Simulation summary

According to r2SCAN, CaNH (R3m) has a density of 2.71 g/cm³, an energy above competing phases of 35 meV/atom and a cohesive energy of 3.96 eV/atom.
According to r2SCAN+U, FeRb2I2Br2 (P2_12_12) (remark: the magnetic order is undecided) has a magnetic moment of 0.57 μB/atom.